Calculated properties

r2SCAN+rVV10 with HSE06 band edges predicts that monoclinic Ga2Se3 (010)/cubic GaP (110) has a hole barrier from Ga2Se3 into GaP of -0.58 eV and an electron barrier from GaP into Ga2Se3 of -0.73 eV. r2SCAN meta-GGA predicts that Eu2Ta2O7Cl2 (C2/m, monoclinic) has a formation energy of -3.03 eV/atom.